## V$_2$MoTe$_6$ (space group C2/m, monoclinic)
r2SCAN meta-GGA results
average spin moment per V atom including induced moments: 0.77 μ_B

## BaYMnS$_4$ (space group P$\bar{1}$, triclinic)
r2SCAN meta-GGA results
remark: Some of its fitted couplings may be false, so none of these values can be relied on
average spin moment per Mn atom including induced moments: 4 μ_B

## MnTiS3 (space group R-3)
r2SCAN meta-GGA results
average spin moment per Mn atom including induced moments: 4.91 μ_B

## Tl$_2$CdCoF$_6$ (space group P2/m, monoclinic)
r2SCAN+U results
average spin moment per Co atom including induced moments: 3 μ_B

## Li$_3$NiCoMnO$_6$ (space group C2, monoclinic)
r2SCAN+U results
average spin moment per Ni atom including induced moments: 2 μ_B
average spin moment per Mn atom including induced moments: 3 μ_B

## Ca$_2$CoTiO$_6$ (space group P2$_1$/c, monoclinic)
r2SCAN+U results
average spin moment per Co atom including induced moments: 1 μ_B

## Y$_2$Mo$_2$O$_7$ (space group I4$_1$/a, tetragonal)
r2SCAN+U results
average spin moment per Mo atom including induced moments: 2 μ_B

## K2NaNbOF5 (space group I4mm)
r2SCAN meta-GGA results
average spin moment per Nb atom including induced moments: 1 μ_B

## FrCoCl$_3$ (space group P6$_3$/mmc, hexagonal)
r2SCAN+U+rVV10 results
average spin moment per Co atom including induced moments: 3 μ_B

## TlGdSeS (space group R3m, rhombohedral)
r2SCAN+rVV10 results
average spin moment per Gd atom including induced moments: 7 μ_B

## Ti$_2$NiGa (space group P4/mmm, tetragonal)
r2SCAN meta-GGA results
average spin moment per Ti atom including induced moments: 0.74 μ_B

## KFe(SeO$_4$)$_2$ (space group C2/m, monoclinic)
r2SCAN+U results
average spin moment per Fe atom including induced moments: 5 μ_B

## Sc$_2$FeAl$_8$ (space group P4/mmm, tetragonal)
r2SCAN meta-GGA results
average spin moment per Fe atom including induced moments: 1.12 μ_B